compound & space group & method & principal component of the electric field gradient at the silver site [×10²¹ V/m²] & Ag-site field-gradient asymmetry parameter & principal component of the electric field gradient at the tungsten site [×10²¹ V/m²] & W-site field-gradient asymmetry parameter & principal component of the electric field gradient at the antimony site [×10²¹ V/m²] & Sb-site field-gradient asymmetry parameter \\
\hline
WAgSbO$_6$ & P$\bar{3}$1c & r2SCAN meta-GGA & 1.42 & 0.00 & 9.80 & 0.00 & 1.79 & 0.00 \\